Simulation summary

Within r2SCAN, BaF6HgPd (space group C2) is found to have a unit cell volume of 305.5 Å³ and a number of formula units Z of 2.

AlSe2Sn (space group I4/mcm) was studied in HSE06, where its unit cell volume equals 426.4 Å³ and its number of atoms in the cell equals 16.